Computed values

Formula & Symmetry & Method & Result \\
\hline
molybdenum trisulfide & Imma, #74 & r2SCAN meta-GGA & unit cell volume 308.3 Å³; number of formula units Z 4 \\
Na$_{3}$Bi$_{2}$O$_{6}$ & C2, #5 & r2SCAN meta-GGA & volume of the unit cell 651.6 Å³; number of formula units Z 4; volume per atom 14.81 Å³ \\
half-Heusler TiNiSb & - & DFT-LDA & cell volume 196.0 Å³; number of formula units Z 4; volume per atom 16.33 Å³ \\
SnSi$_{3}$ & Pmmn, #59 & HSE06 hybrid DFT & unit-cell volume 186.7 Å³; number of atoms in the cell 8 \\
MgAu$_{5}$Bi & P4/mmm, #123 & r2SCAN meta-GGA & volume of the conventional unit cell 142.1 Å³; number of atoms in the cell 7 \\
Mg$_{6}$Ir & Cmcm, #63 & r2SCAN meta-GGA & unit cell volume 565.3 Å³; number of formula units Z 4 \\
ScAlN$_{2}$ & P4/mmm, #123 & MACE-MPA-0+D3(BJ) (machine-learned potential) & conventional cell volume (4 atoms) 39.95 Å³ \\
MgTaPd$_{4}$ & C2/m, #12 & r2SCAN meta-GGA & volume of the unit cell 186.4 Å³; number of atoms in the cell 12; volume per atom 15.53 Å³ \\
Ti$_{3}$WPd$_{2}$ & Cmmm, #65 & HSE06 hybrid DFT & volume of the conventional unit cell 186.7 Å³; number of formula units Z 2 \\
InGa$_{3}$N$_{2}$As$_{2}$ & P3m1, #156 & r2SCAN meta-GGA & cell volume 142.0 Å³; number of formula units Z 1; volume per atom 17.75 Å³ \\
WRu3CoSi5 & P4mm & r2SCAN meta-GGA & conventional cell volume 123.0 Å³; number of formula units Z 1 \\
PbAg2Se2 & P-3m1 & DFT-LDA & cell volume (Z = 1) 113.9 Å³ \\